Within r²SCAN+U, rhombohedral Pt₃NiCaO₈ (R3̄m) is found to have an average frequency weighted by the Ca partial VDOS of 193 cm-1, an average frequency weighted by the Ni partial VDOS of 214 cm-1, an average frequency weighted by the Pt partial VDOS of 203 cm-1 and an average frequency weighted by the O partial VDOS of 498 cm-1. Within DFT (r2SCAN), monoclinic FeGe (C2/m) is found to have an average frequency weighted by the Fe partial VDOS of 204 cm-1 and an average frequency weighted by the Ge partial VDOS of 159 cm-1. tetragonal Cu₂BiAgF₈ (I422) was studied in DFT (r2SCAN), where its average frequency weighted by the Ag partial VDOS equals 94 cm-1, its average frequency weighted by the Bi partial VDOS equals 108 cm-1, its average frequency weighted by the Cu partial VDOS equals 210 cm-1 and its average frequency weighted by the F partial VDOS equals 266 cm-1. Within r²SCAN+rVV10, Ca(NH3)2(BH4)2 (Pbcn) is found to have an average frequency weighted by the Ca partial VDOS of 173 cm-1, an average frequency weighted by the B partial VDOS of 570 cm-1, an average frequency weighted by the N partial VDOS of 503 cm-1 and an average frequency weighted by the H partial VDOS of 1461 cm-1. trigonal IrPtZnO₆ (P3̄1c) was studied in DFT (r2SCAN), where its average frequency weighted by the Zn partial VDOS equals 138 cm-1, its average frequency weighted by the Pt partial VDOS equals 189 cm-1, its average frequency weighted by the Ir partial VDOS equals 193 cm-1 and its average frequency weighted by the O partial VDOS equals 476 cm-1. orthorhombic PtPd₂ZnO₆ (Cmmm) was studied in DFT (r2SCAN), where its average frequency weighted by the Zn partial VDOS equals 134 cm-1, its average frequency weighted by the Pd partial VDOS equals 258 cm-1, its average frequency weighted by the Pt partial VDOS equals 168 cm-1 and its average frequency weighted by the O partial VDOS equals 499 cm-1. Within r²SCAN+rVV10, Ba4BiSbO (I4mm) is found to have an average frequency weighted by the Ba partial VDOS of 78 cm-1, an average frequency weighted by the Bi partial VDOS of 60 cm-1, an average frequency weighted by the Sb partial VDOS of 88 cm-1 and an average frequency weighted by the O partial VDOS of 255 cm-1. Within r²SCAN+rVV10, monoclinic Y₃LaSe₆ (P2₁/m) is found to have an average frequency weighted by the La partial VDOS of 106 cm-1, an average frequency weighted by the Y partial VDOS of 141 cm-1 and an average frequency weighted by the Se partial VDOS of 138 cm-1. Within r²SCAN+U, monoclinic VO₂ (C2/m) is found to have an average frequency weighted by the V partial VDOS of 326 cm-1 and an average frequency weighted by the O partial VDOS of 453 cm-1. hexagonal Cu₂Th (P6/mmm) was studied in DFT (r2SCAN), where its average frequency weighted by the Th partial VDOS equals 76 cm-1 and its average frequency weighted by the Cu partial VDOS equals 138 cm-1. hexagonal Ba₃BO₃P (P6₃/mmc) was studied in DFT (r2SCAN), where its average frequency weighted by the Ba partial VDOS equals 91 cm-1, its average frequency weighted by the B partial VDOS equals 870 cm-1, its average frequency weighted by the P partial VDOS equals 163 cm-1 and its average frequency weighted by the O partial VDOS equals 430 cm-1. rhombohedral NiSnB₂O₆ (R3̄) was studied in r²SCAN+U, where its average frequency weighted by the Ni partial VDOS equals 217 cm-1, its average frequency weighted by the Sn partial VDOS equals 209 cm-1, its average frequency weighted by the B partial VDOS equals 905 cm-1 and its average frequency weighted by the O partial VDOS equals 539 cm-1. monoclinic AmNa₅O₆ (C2/m) was studied in DFT (r2SCAN), where its average frequency weighted by the Na partial VDOS equals 210 cm-1, its average frequency weighted by the Am partial VDOS equals 176 cm-1 and its average frequency weighted by the O partial VDOS equals 390 cm-1. orthorhombic TiP₂S₆ (Fdd2) was studied in DFT (r2SCAN), where its average frequency weighted by the Ti partial VDOS equals 229 cm-1, its average frequency weighted by the P partial VDOS equals 403 cm-1 and its average frequency weighted by the S partial VDOS equals 244 cm-1. cubic Al₂ZnS₄ (Fd3̄m) was studied in DFT (r2SCAN), where its average frequency weighted by the Zn partial VDOS equals 151 cm-1, its average frequency weighted by the Al partial VDOS equals 286 cm-1 and its average frequency weighted by the S partial VDOS equals 279 cm-1. orthorhombic MgB₂C₂ (Pnnm) was studied in DFT (r2SCAN), where its average frequency weighted by the Mg partial VDOS equals 292 cm-1, its average frequency weighted by the B partial VDOS equals 782 cm-1 and its average frequency weighted by the C partial VDOS equals 732 cm-1.